Computed values

We ran r2SCAN+rVV10 with HSE06 band edges on a marcasite-type CuSe2 (010)/trigonal TiS2 (0001) stack (remark: this method failed a lab check: a barrier's change between two metals on one substrate) and found that its electron barrier is 0.311 eV and its hole barrier is 0.304 eV.
We ran r2SCAN+rVV10 with HSE06 band edges on an orthorhombic Fe3Al2Si4 (001)/tetragonal CuGaTe2 (103) stack (remark: this method failed a lab check: a barrier's change between two metals on one substrate) and found that its electron barrier is 1.00 eV and its hole barrier is 0.199 eV.
When Fm-3m VN(100) on P-3m1 SrMg2Sb2(0001) is calculated with r2SCAN+rVV10 with HSE06 band edges (remark: this method failed a lab check: a barrier's change between two metals on one substrate), the electron barrier is 0.897 eV and the hole barrier is 0.398 eV.
We ran r2SCAN+rVV10 with HSE06 band edges on a fcc Co (100)/cubic CaS (100) stack (remark: this method failed a lab check: a barrier's change between two metals on one substrate) and found that its electron barrier is 0.661 eV and its hole barrier is 2.73 eV.
When NbAu2/AlGaSb2 (110) is calculated with r2SCAN with HSE06 band edges (remark: this method failed its lab check), the electron barrier is 0.53 eV and the hole barrier is 0.32 eV.
When Er5Si3/Si (111), with interfacial In is calculated with r2SCAN with HSE06 band edges (remark: this method failed its lab check; 4f levels left out), the electron barrier is 0.43 eV and the hole barrier is 0.69 eV.
We ran r2SCAN+rVV10 with HSE06 band edges on a hexagonal TaB2 (10-12)/tetragonal CdGeAs2 (101) stack (remark: this method failed a lab check: a barrier's change between two metals on one substrate) and found that its electron barrier is 0.26 eV and its hole barrier is 0.19 eV.
We ran r2SCAN+rVV10 with HSE06 band edges on Pt3Sn (111) deposited on β-gallia-type Ga2O3 (010) and found that its electron barrier is 1.59 eV.
When a MAX-phase Ti2AlN (0001)/tetragonal Ba4As2O (101) stack is calculated with r2SCAN+rVV10 with HSE06 band edges (remark: this method failed a lab check: a barrier's change between two metals on one substrate), the electron barrier is -0.18 eV and the hole barrier is 1.32 eV.
We ran r2SCAN+rVV10 with HSE06 band edges on I41md TaAs(101) on R-3 CaSnF6(01-12) (remark: this method failed a lab check: a barrier's change between two metals on one substrate) and found that its electron barrier is 0.88 eV and its hole barrier is 7.09 eV.
We ran r2SCAN with hybrid band edges on GaN covered by Al0.9Sn0.1O1.55 (remark: a learned potential made the glass; this method failed a lab check: barrier for electrons) and found that its electron barrier is 1.26 eV.
We ran r2SCAN+rVV10 with HSE06 band edges on a tetragonal Sn (100)/cubic AlAs (110) stack (remark: this method failed a lab check: a barrier's change between two metals on one substrate) and found that its electron barrier is 0.913 eV and its hole barrier is 1.07 eV.
We ran r2SCAN with HSE06 band edges on CuTe on Si(111) (remark: this method failed its lab check) and found that its electron barrier is 0.44 eV and its hole barrier is 0.68 eV.